| Formula | Space group | Theory | Result |
|---|---|---|---|
| Sc-Cu-In compound Sc<sub>2</sub>CuIn | Fm-3m | r²SCAN | indium 5p occupation number per atom 3.0; DOS-weighted average of E − E<sub>F</sub> over occupied In 5p states -2.23 eV |
| La-Mg-Co-Rh compound La<sub>2</sub>Mg<sub>4</sub>CoRh | Amm2 | r²SCAN | rhodium 4d occupation number per atom 8.7; DOS-weighted average of E − E<sub>F</sub> over occupied Rh 4d states -2.25 eV |
| Cr<sub>2</sub>CuMn<sub>3</sub>O<sub>24</sub>P<sub>6</sub> | P1 | r²SCAN+U | copper 3d occupation number per atom 9.1; centre of gravity of the occupied Cu 3d states with respect to the top of the valence band -3.73 eV; manganese 3d occupation number per atom 4.8; centre of gravity of the occupied Mn 3d states with respect to the top of the valence band -4.28 eV; chromium 3d occupation number per atom 4.0; centre of gravity of the occupied Cr 3d states with respect to the top of the valence band -3.31 eV |
| Ti-Cu-Sn compound TiCuSn<sub>2</sub> | P4/nmm | r²SCAN | tin 5p occupation number per atom 2.9; DOS-weighted average of E − E<sub>F</sub> over occupied Sn 5p states -3.42 eV |
| Ba-Sr-Al compound BaSr<sub>2</sub>Al | P4/mmm | r²SCAN | barium 5p occupation number per atom 6.0; DOS-weighted average of E − E<sub>F</sub> over occupied Ba 5p states -14.64 eV; aluminum 3p occupation number per atom 3.0; DOS-weighted average of E − E<sub>F</sub> over occupied Al 3p states -1.04 eV |
| SrPdSi (strontium palladium silicide) | P2<sub>1</sub>/c | r²SCAN | palladium 4d occupation number per atom 9.4; DOS-weighted average of E − E<sub>F</sub> over occupied Pd 4d states -3.78 eV; silicon 3p occupation number per atom 3.3; DOS-weighted average of E − E<sub>F</sub> over occupied Si 3p states -2.52 eV |
| V-Mo-Al compound V<sub>2</sub>MoAl | P4/mmm | r²SCAN | vanadium 3d occupation number per atom 3.9; DOS-weighted average of E − E<sub>F</sub> over occupied V 3d states -1.86 eV; molybdenum 4d occupation number per atom 5.4; DOS-weighted average of E − E<sub>F</sub> over occupied Mo 4d states -2.42 eV; aluminum 3p occupation number per atom 2.5; DOS-weighted average of E − E<sub>F</sub> over occupied Al 3p states -2.97 eV |
| Sc<sub>3</sub>Zr<sub>2</sub>TiN<sub>6</sub> (scandium zirconium titanium nitride) | C2/m | r²SCAN | scandium 3d occupation number per atom 1.5; DOS-weighted average of E − E<sub>F</sub> over occupied Sc 3d states -4.06 eV; zirconium 4d occupation number per atom 2.3; DOS-weighted average of E − E<sub>F</sub> over occupied Zr 4d states -4.55 eV; titanium 3d occupation number per atom 2.4; DOS-weighted average of E − E<sub>F</sub> over occupied Ti 3d states -3.51 eV |
| BaInGa | P-6m2 | r²SCAN | barium 5p occupation number per atom 6.0; DOS-weighted average of E − E<sub>F</sub> over occupied Ba 5p states -13.82 eV; indium 5s occupation number per atom 1.2; DOS-weighted average of E − E<sub>F</sub> over occupied In 5s states -5.60 eV; indium 5p occupation number per atom 2.5; DOS-weighted average of E − E<sub>F</sub> over occupied In 5p states -1.97 eV |
| CsBeH<sub>3</sub> (cesium beryllium hydride) | C2/m | r²SCAN | cesium 5p occupation number per atom 5.9; centre of gravity of the occupied Cs 5p states with respect to the top of the valence band -7.14 eV; hydrogen 1s occupation number per atom 1.2; centre of gravity of the occupied H 1s states with respect to the top of the valence band -1.55 eV |
| ClIORb<sub>4</sub> | Cmcm | r²SCAN+rVV10 | rubidium 4p occupation number per atom 6.0; centre of gravity of the occupied Rb 4p states with respect to the top of the valence band -11.90 eV; oxygen 2p occupation number per atom 5.4; centre of gravity of the occupied O 2p states with respect to the top of the valence band -0.60 eV; iodine 5p occupation number per atom 5.7; centre of gravity of the occupied I 5p states with respect to the top of the valence band -3.90 eV |
| Nb<sub>3</sub>SSe<sub>3</sub> | P6<sub>3</sub>/m | r²SCAN | niobium 4d occupation number per atom 4.2; DOS-weighted average of E − E<sub>F</sub> over occupied Nb 4d states -2.84 eV; selenium 4p occupation number per atom 4.3; DOS-weighted average of E − E<sub>F</sub> over occupied Se 4p states -3.81 eV; sulfur 3p occupation number per atom 4.5; DOS-weighted average of E − E<sub>F</sub> over occupied S 3p states -5.25 eV |
| Ti-Pd compound Ti<sub>3</sub>Pd<sub>5</sub> | P4/mmm | r²SCAN | titanium 3d occupation number per atom 2.7; DOS-weighted average of E − E<sub>F</sub> over occupied Ti 3d states -2.26 eV; palladium 4d occupation number per atom 9.2; DOS-weighted average of E − E<sub>F</sub> over occupied Pd 4d states -3.55 eV |